First-principles data

Ag(C8H6ON4S)(PF6) [Cm] / HSE06 / computed E_g (direct) 2.68 eV / computed band gap including spin-orbit coupling 2.66 eV